{"compound": "SnGe3", "space_group": "P-4m2", "method": "DFT (r2SCAN)", "sunlight absorbed by an opaque piece [%]": 56, "daylight through a 10 nm film [%]": 29, "width of hyperbolic range [eV]": 0.00, "mean interband ε2 from 800 to 2500 nm": 7.7}
{"compound": "Ba₆Sn₂Ge", "space_group": "P6̄2m", "method": "DFT (r2SCAN)", "sunlight absorbed by an opaque piece [%]": 54, "daylight through a 10 nm film [%]": 32, "width of hyperbolic range [eV]": 0.00, "mean interband ε2 from 800 to 2500 nm": 12}
{"compound": "SnGeS₂", "space_group": "Pmm2", "method": "DFT (r2SCAN)", "sunlight absorbed by an opaque piece [%]": 53, "daylight through a 10 nm film [%]": 19, "width of hyperbolic range [eV]": 0.00, "mean interband ε2 from 800 to 2500 nm": 7.9}
{"compound": "TbAsSe", "space_group": "Pnma", "method": "DFT (r2SCAN)", "sunlight absorbed by an opaque piece [%]": 57, "daylight through a 10 nm film [%]": 34, "width of hyperbolic range [eV]": 0.00, "mean interband ε2 from 800 to 2500 nm": 16}
{"compound": "BaSrRhP", "space_group": "Amm2", "method": "r2SCAN+rVV10", "sunlight absorbed by an opaque piece [%]": 57, "daylight through a 10 nm film [%]": 27, "width of hyperbolic range [eV]": 0.00, "mean interband ε2 from 800 to 2500 nm": 6.9}
{"compound": "LaYAs₂", "space_group": "P4/mmm", "method": "r2SCAN+rVV10", "sunlight absorbed by an opaque piece [%]": 64, "daylight through a 10 nm film [%]": 44, "width of hyperbolic range [eV]": 0.00, "mean interband ε2 from 800 to 2500 nm": 8.7}
{"compound": "NaTlTe2", "space_group": "P-6m2", "method": "r2SCAN+rVV10", "sunlight absorbed by an opaque piece [%]": 68, "daylight through a 10 nm film [%]": 72, "width of hyperbolic range [eV]": 0.00, "mean interband ε2 from 800 to 2500 nm": 14}
{"compound": "SrAl₂Si₂", "space_group": "Pnma", "method": "DFT (r2SCAN)", "sunlight absorbed by an opaque piece [%]": 53, "daylight through a 10 nm film [%]": 16, "width of hyperbolic range [eV]": 0.00, "mean interband ε2 from 800 to 2500 nm": 2.8}
{"compound": "Sb₃O₂S₃", "space_group": "I4/mmm", "method": "r2SCAN+rVV10", "sunlight absorbed by an opaque piece [%]": 57, "daylight through a 10 nm film [%]": 39, "width of hyperbolic range [eV]": 0.00, "mean interband ε2 from 800 to 2500 nm": 12}
{"compound": "InGeTe", "space_group": "R3̄m", "method": "r2SCAN+rVV10", "sunlight absorbed by an opaque piece [%]": 64, "daylight through a 10 nm film [%]": 40, "width of hyperbolic range [eV]": 0.00, "mean interband ε2 from 800 to 2500 nm": 1.8}
{"compound": "BaAg₆Se₄", "space_group": "P6̄m2", "method": "DFT (r2SCAN)", "sunlight absorbed by an opaque piece [%]": 69, "daylight through a 10 nm film [%]": 50, "width of hyperbolic range [eV]": 0.00, "mean interband ε2 from 800 to 2500 nm": 5.3}
{"compound": "trivanadium tetrasulfide (V₃S₄)", "space_group": "P6₃/m", "method": "DFT (r2SCAN)", "sunlight absorbed by an opaque piece [%]": 64, "daylight through a 10 nm film [%]": 48, "mean interband ε2 from 800 to 2500 nm": 9.6}
{"compound": "carbon (C)", "space_group": "P6₃/mmc", "method": "r2SCAN+rVV10", "sunlight absorbed by an opaque piece [%]": 73, "daylight through a 10 nm film [%]": 58, "width of hyperbolic range [eV]": 0.00, "mean interband ε2 from 800 to 2500 nm": 10}